Crystal	Symmetry	Functional	Result
C11H14BrNO2	P-1, No. 2	r²SCAN+rVV10	minimum hydrogen–oxygen bond distance d_min 0.98 angstrom; minimum hydrogen–nitrogen bond distance d_min 1.01 angstrom; minimum carbon–hydrogen bond distance d_min 1.08 angstrom; minimum carbon–oxygen bond distance d_min 1.24 angstrom; minimum carbon–nitrogen bond distance d_min 1.34 angstrom; C–C nearest-neighbor distance 1.38 angstrom
Ca2 Co1	Pnma, No. 62	r²SCAN+rVV10	Co–Co nearest-neighbor distance 2.24 angstrom; minimum calcium–cobalt bond distance d_min 2.89 angstrom